Simulation summary

RbCrI2F2 (space group P4/mmm) / r2SCAN+rVV10 / unit cell volume (Z = 1) 152.8 Å³ / volume per atom 25.47 Å³
silica (space group C2/m) / r2SCAN+rVV10 / unit cell volume (72 atoms) 1352 Å³
SiSn (space group Fm-3m) / vdW-DF-cx / unit cell volume 176.7 Å³ / number of formula units Z 4 / volume per atom 22.09 Å³
Pb6SeS3Te2 (space group C2) / DFT (PBEsol) / unit cell volume (24 atoms) 688.1 Å³
ReCd8Hg3Te12 (space group P1) / r2SCAN+rVV10 / unit cell volume 819.1 Å³ / number of formula units Z 1 / volume per atom 34.13 Å³
Cu2B2S3Se (space group C2) / PET-OMat-S (machine-learned potential) / unit cell volume 238.3 Å³ / number of atoms in the cell 16 / volume per atom 14.89 Å³
In8P7As (space group Cm) / r2SCAN meta-GGA / unit cell volume (32 atoms) 834.0 Å³
V2GaInO8 (space group P-1) / PET-OMAD-S (machine-learned potential) / unit cell volume (24 atoms) 250.1 Å³
AlLa3S6 (space group Cmc2_1) / HSE06 hybrid DFT / unit cell volume 1042 Å³ / number of formula units Z 4
Al2K2Sb2O7 (space group P-3m1) / HSE06 hybrid DFT / unit cell volume (13 atoms) 226.6 Å³ / volume per atom 17.43 Å³
layered perovskite distrontium ruthenate / r2SCANh / unit cell volume (14 atoms) 190.8 Å³
CuAu-ordered AlGaN2 / MACE-MPA-0+D3(BJ) (machine-learned potential) / unit cell volume 43.65 Å³ / number of formula units Z 1
Ag3Ba4Ge20 (space group Pm-3n) / PBE+D3 / unit cell volume (Z = 2) 1281 Å³ / volume per atom 23.72 Å³
Cu2Pt19Ir3Si12 (space group P-42m) / r2SCAN meta-GGA / unit cell volume 545.0 Å³ / number of atoms in the cell 36 / volume per atom 15.14 Å³
cubic perovskite barium metasilicate (space group Pm-3m) / B3PW91 / unit cell volume 54.31 Å³ / number of formula units Z 1
Rh4Li3SiB2 (space group P4/mbm) / DFT (PBE) / unit cell volume (Z = 2) 246.4 Å³
Cu2SrO2 (space group I4_1/amd) / r2SCAN+rVV10 / unit cell volume (Z = 4) 287.0 Å³ / volume per atom 14.35 Å³
Bi5Sn3Tb (space group P3m1) / r2SCAN+rVV10 / unit cell volume (Z = 2) 623.3 Å³
BiInS2 (space group P-6m2) / PET-OMat-S (machine-learned potential) / unit cell volume (4 atoms) 120.9 Å³
CuPtCo2 (space group Pmmm) / DFT (PBEsol) / unit cell volume (4 atoms) 47.83 Å³
hexagonal close-packed tantalum / DFT (PBEsol) / unit cell volume 36.22 Å³ / number of atoms in the cell 2 / volume per atom 18.11 Å³
SrBaPBr (space group R3m) / r2SCAN+rVV10 / unit cell volume (hexagonal axes) 408.2 Å³ / number of atoms in the cell 12 / volume per atom 34.02 Å³
SiGe (space group Imm2) / GFN1-xTB (tight binding) / unit cell volume (12 atoms) 277.7 Å³ / volume per atom 23.14 Å³
antiperovskite lithium oxybromide / r2SCAN meta-GGA / unit cell volume (5 atoms) 61.75 Å³ / volume per atom 12.35 Å³
TiSn2As4 (space group P21/m) / r2SCAN+rVV10 / unit cell volume (56 atoms) 1175 Å³
Nd3WO9B (space group P6_3) / r2SCAN meta-GGA / unit cell volume (Z = 2) 363.4 Å³
MoBa2O4 (space group I4/mmm) / DFT (PBEsol) / unit cell volume 211.4 Å³ / number of formula units Z 2
In2AlSb3 (space group P3m1) / DFT (PBEsol) / unit cell volume 196.5 Å³ / number of formula units Z 1 / volume per atom 32.76 Å³
rock-salt SnSe (space group Fm-3m) / PET-OMat-S (machine-learned potential) / unit cell volume (Z = 4) 222.2 Å³ / volume per atom 27.77 Å³
LiBeN (space group P21/c) / PET-MAD-S 1.6 (machine-learned potential) / unit cell volume 101.0 Å³ / number of atoms in the cell 12
Sc2CeNa3S6 (space group C2/m) / r2SCAN meta-GGA / unit cell volume 521.5 Å³ / number of formula units Z 2
MnHfO3 (space group R-3) / r2SCAN+U+rVV10 / unit cell volume (hexagonal axes) 362.7 Å³ / number of formula units Z 6